Simulation summary

Within r2SCAN+rVV10, DyCo(CN)6·4H2O in Cmcm, no. 63 is found to have a m_e* of 21.00 m₀.